[PET-OMat-S (machine-learned potential)] NaLaPI in P4/mmm: unit cell volume (Z = 1) = 121.8 Å³